{"formula": "Sr2MgPt4Si3", "sg": "P-4m2", "xc": "r²SCAN", "quadrupole coupling size (Mg) [MHz]": 5.27, "highest NQR line (Mg) [MHz]": 1.58}
{"formula": "tetragonal La2MnPd4As3", "sg": "P-4m2", "xc": "r²SCAN", "field gradient Vzz (La) [×10²¹ V/m²]": -4.26, "field gradient's asymmetry (La)": 0.85, "quadrupole coupling size (La) [MHz]": 21.2, "highest NQR line (La) [MHz]": 4.20, "field gradient Vzz (Mn) [×10²¹ V/m²]": 1.38, "field gradient's asymmetry (Mn)": 0.00}
{"formula": "zinc-blende GaSb", "sg": "F-43m", "case": "zinc dopant on a gallium site adjacent to a vacancy on the gallium sublattice (Zn_Ga–V_Ga)", "xc": "r²SCAN", "transition level above valence band (-2/-3) [eV]": 0.33, "transition level above valence band (-3/-4) [eV]": 0.59}
{"formula": "orthorhombic Ti4Mo2Si5", "sg": "Ibam", "xc": "r²SCAN", "bulk modulus [GPa]": 183}